Simulation summary

PBEsol+D3 predicts that 2H-tin disulfide has a conventional cell volume of 65.14 Å³ and a number of atoms in the cell of 3.

MACE-MPA-0 (machine-learned potential) gives Zn3Cd4MgS8 [P3m1, No. 156] a conventional cell volume of 376.8 Å³, a number of atoms in the cell of 16 and a volume per atom of 23.55 Å³.

PBE+U gives Ni2Li2Ge2O7 [Ama2, No. 40] a conventional cell volume (Z = 4) of 692.6 Å³ and a volume per atom of 13.32 Å³.

HSE06 gives LiMg2 [C2/c, No. 15] a conventional cell volume of 259.8 Å³, a number of formula units Z of 4 and a volume per atom of 21.65 Å³.